We ran MACE-MPA-0 (machine-learned potential) on CaPbHfTiO₆ (Pm, no. 6) and found that its volume of the unit cell (10 atoms) is 134.5 Å³.
When NbF5 (C2/m) is calculated with PET-OMat (a learned potential that was trained on PBE), at its own relaxed structure and not DFT's, the volume of the unit cell (Z = 8) is 820.3 Å³.
We ran OFR2 on Mo6B3C (Amm2) and found that its unit cell volume (Z = 2) is 224.0 Å³.
When PbLuMn2Te8 (P3m1) is calculated with r²SCAN+rVV10, the cell volume V (12 atoms) is 368.3 Å³.
When NaCmI₄ (P1̄, no. 2) is calculated with r²SCAN+rVV10, the conventional cell volume (12 atoms) is 450.7 Å³ and the volume per atom is 37.56 Å³.
When S (P3₂21, no. 154) is calculated with HSE06+D3, the volume of the conventional unit cell (9 atoms) is 240.8 Å³ and the volume per atom is 26.75 Å³.
We ran r²SCAN on PdNi₃GeSi₃ (Pm, no. 6) and found that its unit cell volume (Z = 1) is 104.0 Å³.
When CaCd₃O₂S₂ (Pmm2, no. 25) is calculated with PBEsol, the unit-cell volume is 140.1 Å³ and the number of atoms in the cell is 8.
We ran PBEsol on Zn₃As₂ (P3̄m1, no. 164) and found that its unit cell volume is 89.68 Å³ and its number of atoms in the cell is 5.
When SnPb₃ (Pm3̄m, no. 221) is calculated with PBEsol, the cell volume is 116.7 Å³ and the number of atoms in the cell is 4.
We ran r²SCAN+rVV10 on C₂₈H₂₉NO₅ (P1, no. 1) and found that its unit cell volume (Z = 1) is 555.7 Å³ and its volume per atom is 8.820 Å³.
We ran PET-MAD-S 1.6 (machine-learned potential) on ordered In₀.₅Ga₀.₅P₀.₅Sb₀.₅ (P3m1, no. 156) and found that its unit cell volume (4 atoms) is 109.5 Å³ and its volume per atom is 27.36 Å³.
When HfHg₇As₁₆ (P1, no. 1) is calculated with r²SCAN+rVV10, the conventional cell volume (Z = 1) is 579.4 Å³.
We ran r²SCAN on BaCa2Ga4 (Immm) and found that its unit cell volume is 387.7 Å³, its number of formula units Z is 2 and its volume per atom is 27.69 Å³.
When Nb₁₀V (C2/m, no. 12) is calculated with PBEsol, the volume of the unit cell is 376.7 Å³, the number of formula units Z is 2 and the volume per atom is 17.12 Å³.
We ran r²SCAN+U+rVV10 on cubic Co₃O₄ and found that its unit cell volume (56 atoms) is 524.2 Å³.